Computed values

Q: What does DFT (PBEsol) give for rhombohedral CsF₆Fe in R3̄m (remark: doubtful: two programs disagree under PBEsol)?
A: The maximum site-projected spin moment is 2.240 μB.

Task: estimate the hybrid DFT (HSE06) result for NiMoO3 in R-3 (+2% biaxial strain in the (0001) plane) (remark: doubtful: the cells may be in different spin or electronic states, so their differences needn't come from the stated change).
Answer: maximum site-projected spin moment 1.613 μB

Q: What does hybrid DFT (HSE06) give for tetragonal Ag₂F₈RhSr in I4̄m2?
A: The maximum site-projected spin moment is 1.070 μB.

Q: What does DFT (r2SCAN) give for monoclinic F₅H₂K₂OV in C2/c?
A: The maximum site-projected spin moment is 1.622 μB.